## BaBS3 [P1, #1]
r2SCAN+rVV10 results
energy offset between the first and second valence bands: 0.22 eV

## HfRbCsF6 [P-31c, #163]
r²SCAN results
energy offset between the first and second valence bands: 0.00 eV